DFT results

With r2SCAN+SOC, we obtain for orthorhombic SrMgSi (#62) (remark: The undoped crystal's own electrons and holes change the coefficient by 10 μV/K or more up to 10¹⁸ per cm³ at 300 K, up to 10¹⁹ at 600 K and up to 10²⁰ at 900 K, and the second set's often at heavier doping and lower temperature too. Those values, of which some even have their sign reversed, hang on the gap, and on giving electrons and holes the same relaxation time. r2SCAN usually makes a gap too narrow. HSE06 gives these bands a gap of 0.35 eV) a undoped conductivity over relaxation time (300 K) of 0.019 ×10¹⁸ per Ω m s, a undoped conductivity over relaxation time (600 K) of 0.55 ×10¹⁸ per Ω m s and a undoped conductivity over relaxation time (900 K) of 2.2 ×10¹⁸ per Ω m s.
Calculations on tetragonal CaCuSi3 (#107) with r2SCAN yield a permittivity at 633 nm (ε1) of 4.5 and a permittivity at 633 nm (ε2) of 24.